First-principles data

## EuCr2(P2O7)2 in P-1
r²SCAN+U results
E_above_hull: 0.0 meV per atom
density of states at the Fermi level: 0.23 per eV per atom
bare linear specific-heat coefficient γb: 11.1 mJ/(mol K²)
D_calc: 4.01 g/cc

## Ag2FeF6 in P42/mnm
r²SCAN+U results
E_above_hull: 24 meV per atom
density of states at the Fermi level: 0.42 per eV per atom
bare linear specific-heat coefficient γb: 8.82 mJ/(mol K²)
D_calc: 5.03 g/cc